DFT results

Calculations on ordered Cs₀.₅Rb₀.₅O [C2/c, monoclinic] (lattice fixed to that of CsKO₂) with evGW0@r²SCAN yield a theoretical direct band gap of 4.263 eV.

With r²SCAN+U+rVV10, we obtain for AgPb₂MnCl₈ [P2/m, monoclinic] a N(E_F) of 0.35 per eV per atom.

With r2SCAN, we obtain for LaPt₄In [F4̄3m, cubic] a plasma frequency ω_p of 3.22 eV, a root-mean-square Fermi velocity of 3.98 ×10⁵ m/s and a ρλ of 20.1 ×10⁻¹⁶ Ω m².

Calculations on SrScAu [P4/nmm, tetragonal] with r2SCAN yield an abs. cross section per particle volume (small sphere in water, 400–700 nm) of 28 μm²/μm³ and an abs. cross section per particle volume (small sphere in water, 700–1350 nm) of 7.8 μm²/μm³.

With HSE06 with spin–orbit coupling, we obtain for Zn₀.₃₇₅Mg₀.₆₂₅S₀.₇₅Se₀.₂₅/Ge (substrate: GaAs(110)) (remark: this method failed a lab check: barrier for electrons) a band offset CBM(Ge) − CBM(Zn₀.₃₇₅Mg₀.₆₂₅S₀.₇₅Se₀.₂₅) of -0.279 eV.

Calculations on BePbPSb [Cc, monoclinic] with r2SCAN yield a mean bond length between the Pb site and its 4 nearest neighbours of 2.776 angstrom.

Calculations on Y₄ZrN₅ [I4/m, tetragonal] with r2SCAN yield an average second-order on-site IFC of Y atoms of 219 N/m, an average second-order on-site IFC of Zr atoms of 198 N/m and an average second-order on-site IFC of N atoms of 155 N/m.

With r²SCAN+U, harmonic, we obtain for BaNiO₃ [R3̄m, rhombohedral] a lowest optical phonon frequency at Γ from r2SCAN+U (negative if imaginary) of -102 cm⁻¹, a highest Γ-point phonon frequency without LO-TO splitting (r2SCAN+U) of 649 cm⁻¹, a lowest vibrational frequency among modes that double the unit cell (r2SCAN with Hubbard U, negative for an unstable mode) of -102 cm⁻¹, a r2SCAN+U most negative phonon frequency (0 if no imaginary modes) of -102 cm⁻¹ and a maximum phonon frequency ω_max calculated with r²SCAN+U of 653 cm⁻¹.

With r²SCAN+rVV10, we obtain for the (100) facet of NaBC₆H₃F₅ [P2₁, monoclinic] (outermost layer HF, subsurface F, from the bulk band edges) a surface electron affinity of 2.1 eV.

Calculations on a Cu vacancy in Cu₄SnP₁₀ [R3m, rhombohedral] (Wyckoff 9b, (x, y, z) = (0.16, 0.84, 0.21)) with r²SCAN with HSE06 band edges yield a charge-state transition level (0/−) referenced to the VBM of 0.02 eV and a charge-state transition level (0/−) under the CBM of 1.02 eV.

Calculations on the O self-interstitial in SbO₂F [Cc, monoclinic] with HSE06 yield a charge-state transition level (2+/0) referenced to the VBM of 1.74 eV and a charge-state transition level (2+/0) under the CBM of 1.50 eV.

Calculations on C9H12O4 [P-1] with r²SCAN+rVV10 shifted to the HSE06 gap yield a long-wavelength refractive index of 1.62, a high-frequency dielectric constant of 2.63, an optical constant n at 589 nm of 1.64, a birefringence in the long-wavelength limit of 0.095, a refractive-index anisotropy at 589 nm of 0.107 and an Abbe number V_d of 47.

Calculations on Co₂PdSn₄ [R3̄m, rhombohedral] with r2SCAN yield a Fermi-level density of states g(E_F) in the presence of SOC of 0.53 per eV per atom.

Calculations on Th7Pb [Fm-3m] with r2SCAN yield a plasma frequency ω_p of 4.24 eV, a root-mean-square Fermi velocity of 3.95 ×10⁵ m/s and a ρλ of 11.5 ×10⁻¹⁶ Ω m².

Calculations on Rb₃CeBi₃S₈ [R3̄m, rhombohedral] with r²SCAN+rVV10 yield a formation energy relative to the convex hull of 18 meV per atom, an atomization energy per atom of 3.75 eV/atom, a crystallographic density D_x of 4.72 g/cm^3 and a SOC-corrected formation energy of -1.077 eV/atom.

Calculations on Ag₃Sn₄Te₈ [C2/m, monoclinic] with r²SCAN+rVV10 yield a plasma frequency ω_p of 3.47 eV, a root-mean-square Fermi velocity of 5.56 ×10⁵ m/s, a ρλ of 23.9 ×10⁻¹⁶ Ω m², a ħω_p,min of 3.30 eV, a Drude plasma energy (maximum over directions) of 3.68 eV and a product of resistivity and electron mean free path along the most favourable axis of 22.1 ×10⁻¹⁶ Ω m².